r2SCAN+U run on brannerite-type MnV2O6 (C2/m), at 600 K finished: phonon frequency below which 50% of the heat is carried for a grain size of 100 nm = 151 cm⁻¹, phonon frequency below which 90% of the heat is carried for a grain size of 100 nm = 700 cm⁻¹
r²SCAN run on monoclinic SrP₃ (C2/m), 600 K finished: phonon frequency below which 50% of the heat is carried for a grain size of 100 nm = 54 cm⁻¹, phonon frequency below which 90% of the heat is carried for a grain size of 100 nm = 123 cm⁻¹
r2SCAN+rVV10 run on orthorhombic Ba₃TaAs₃O (Pnma), 300 K finished: phonon frequency below which 50% of the heat is carried for a grain size of 100 nm = 41 cm⁻¹, phonon frequency below which 90% of the heat is carried for a grain size of 100 nm = 85 cm⁻¹
r2SCAN+U run on rhombohedral Cu₂NiMn₃O₈ (R3̄m), 300 K finished: phonon frequency below which 50% of the heat is carried for a grain size of 100 nm = 88 cm⁻¹, phonon frequency below which 90% of the heat is carried for a grain size of 100 nm = 236 cm⁻¹
r2SCAN+rVV10 run on tetragonal BaGaAlTe₄ (P4/nbm), 300 K finished: phonon frequency below which 50% of the heat is carried for a grain size of 100 nm = 36 cm⁻¹, phonon frequency below which 90% of the heat is carried for a grain size of 100 nm = 96 cm⁻¹
r²SCAN run on orthorhombic Sr₂InAlO₅ (Cmc2₁), 300 K finished: phonon frequency below which 50% of the heat is carried for a grain size of 100 nm = 91 cm⁻¹, phonon frequency below which 90% of the heat is carried for a grain size of 100 nm = 287 cm⁻¹
r2SCAN+rVV10 run on VWSe2S2 (P-6m2), at 600 K finished: phonon frequency below which 50% of the heat is carried for a grain size of 100 nm = 99 cm⁻¹, phonon frequency below which 90% of the heat is carried for a grain size of 100 nm = 145 cm⁻¹
r2SCAN+U run on tetragonal FeOsO₄ (I4₁md), 300 K finished: phonon frequency below which 50% of the heat is carried for a grain size of 100 nm = 95 cm⁻¹, phonon frequency below which 90% of the heat is carried for a grain size of 100 nm = 234 cm⁻¹
r²SCAN run on olivine-type Mg₂SiSe₄, 600 K finished: phonon frequency below which 50% of the heat is carried for a grain size of 100 nm = 51 cm⁻¹, phonon frequency below which 90% of the heat is carried for a grain size of 100 nm = 122 cm⁻¹
r2SCAN+U run on Ba3Ta2MoO9 (P-3m1), at 600 K finished: phonon frequency below which 50% of the heat is carried for a grain size of 100 nm = 92 cm⁻¹, phonon frequency below which 90% of the heat is carried for a grain size of 100 nm = 328 cm⁻¹
r2SCAN+rVV10 run on trigonal ordered MoTe₁.₅Se₀.₅ (P3m1), 300 K finished: phonon frequency below which 50% of the heat is carried for a grain size of 100 nm = 69 cm⁻¹, phonon frequency below which 90% of the heat is carried for a grain size of 100 nm = 113 cm⁻¹
r²SCAN run on trigonal SrCaZnF₆ (P3̄1c), 300 K finished: phonon frequency below which 50% of the heat is carried for a grain size of 100 nm = 51 cm⁻¹, phonon frequency below which 90% of the heat is carried for a grain size of 100 nm = 178 cm⁻¹
r2SCAN+U run on monoclinic KCrV₂O₇ (P2/c), 300 K finished: phonon frequency below which 50% of the heat is carried for a grain size of 100 nm = 77 cm⁻¹, phonon frequency below which 90% of the heat is carried for a grain size of 100 nm = 337 cm⁻¹
r²SCAN run on monoclinic BaCu₂(AsO₄)₂ (P2₁/c), 300 K finished: phonon frequency below which 50% of the heat is carried for a grain size of 100 nm = 57 cm⁻¹, phonon frequency below which 90% of the heat is carried for a grain size of 100 nm = 221 cm⁻¹
r2SCAN+U run on orthorhombic Mg₃₀MnFeO₃₂ (Pmmm), 600 K finished: phonon frequency below which 50% of the heat is carried for a grain size of 100 nm = 145 cm⁻¹, phonon frequency below which 90% of the heat is carried for a grain size of 100 nm = 396 cm⁻¹
r2SCAN+rVV10 run on AgBiO2 (P21/m), at 600 K finished: phonon frequency below which 50% of the heat is carried for a grain size of 100 nm = 40 cm⁻¹, phonon frequency below which 90% of the heat is carried for a grain size of 100 nm = 224 cm⁻¹
r²SCAN run on LiHgPS4 (I-4), at 300 K finished: phonon frequency below which 50% of the heat is carried for a grain size of 100 nm = 25 cm⁻¹, phonon frequency below which 90% of the heat is carried for a grain size of 100 nm = 140 cm⁻¹
r²SCAN run on PdAs2O6 (P-31m), at 600 K finished: phonon frequency below which 50% of the heat is carried for a grain size of 100 nm = 107 cm⁻¹, phonon frequency below which 90% of the heat is carried for a grain size of 100 nm = 362 cm⁻¹
r²SCAN run on orthorhombic Ca₃Sn₂O₇ (Cmc2₁), 600 K finished: phonon frequency below which 50% of the heat is carried for a grain size of 100 nm = 70 cm⁻¹, phonon frequency below which 90% of the heat is carried for a grain size of 100 nm = 297 cm⁻¹
r²SCAN run on orthorhombic CaY₂S₄ (Pnma), 300 K finished: phonon frequency below which 50% of the heat is carried for a grain size of 100 nm = 71 cm⁻¹, phonon frequency below which 90% of the heat is carried for a grain size of 100 nm = 167 cm⁻¹
r²SCAN run on Zn3BeSe4 (I-42m), at 300 K finished: phonon frequency below which 50% of the heat is carried for a grain size of 100 nm = 62 cm⁻¹, phonon frequency below which 90% of the heat is carried for a grain size of 100 nm = 141 cm⁻¹
r²SCAN run on tetragonal Zn₂GaPN₄ (I4̄), 300 K finished: phonon frequency below which 50% of the heat is carried for a grain size of 100 nm = 108 cm⁻¹, phonon frequency below which 90% of the heat is carried for a grain size of 100 nm = 183 cm⁻¹
r2SCAN+rVV10 run on hexagonal MoSeS (molybdenum sulfide selenide) (P6̄m2), 600 K finished: phonon frequency below which 50% of the heat is carried for a grain size of 100 nm = 105 cm⁻¹, phonon frequency below which 90% of the heat is carried for a grain size of 100 nm = 166 cm⁻¹
r2SCAN+rVV10 run on GaAsSeS3 (P1), at 600 K finished: phonon frequency below which 50% of the heat is carried for a grain size of 100 nm = 46 cm⁻¹, phonon frequency below which 90% of the heat is carried for a grain size of 100 nm = 110 cm⁻¹
r2SCAN+rVV10 run on monoclinic NiBSe₃ (C2/m), 600 K finished: phonon frequency below which 50% of the heat is carried for a grain size of 100 nm = 68 cm⁻¹, phonon frequency below which 90% of the heat is carried for a grain size of 100 nm = 140 cm⁻¹
r2SCAN+rVV10 run on triclinic Ni₂P₂Se₃S₃ (P1), 300 K finished: phonon frequency below which 50% of the heat is carried for a grain size of 100 nm = 57 cm⁻¹, phonon frequency below which 90% of the heat is carried for a grain size of 100 nm = 90 cm⁻¹
r²SCAN run on hexagonal Nd₄MnOSe₆ (P6₃mc), 300 K finished: phonon frequency below which 50% of the heat is carried for a grain size of 100 nm = 52 cm⁻¹, phonon frequency below which 90% of the heat is carried for a grain size of 100 nm = 149 cm⁻¹
r²SCAN run on open-framework silicon (Si24) (Cmcm), 300 K finished: phonon frequency below which 90% of the heat is carried for a grain size of 100 nm = 257 cm⁻¹
r²SCAN run on BeO (F-43m), at 300 K finished: phonon frequency below which 50% of the heat is carried for a grain size of 100 nm = 414 cm⁻¹, phonon frequency below which 90% of the heat is carried for a grain size of 100 nm = 584 cm⁻¹
r²SCAN run on cubic IrF₃ (iridium trifluoride) (Fd3̄m), 300 K finished: phonon frequency below which 50% of the heat is carried for a grain size of 100 nm = 64 cm⁻¹, phonon frequency below which 90% of the heat is carried for a grain size of 100 nm = 212 cm⁻¹
r2SCAN+rVV10 run on trigonal CaSb₄Te₇ (P3̄m1), 300 K finished: phonon frequency below which 50% of the heat is carried for a grain size of 100 nm = 46 cm⁻¹, phonon frequency below which 90% of the heat is carried for a grain size of 100 nm = 115 cm⁻¹
r²SCAN run on alpha-GaPO4 (P3121), at 300 K finished: phonon frequency below which 50% of the heat is carried for a grain size of 100 nm = 59 cm⁻¹, phonon frequency below which 90% of the heat is carried for a grain size of 100 nm = 152 cm⁻¹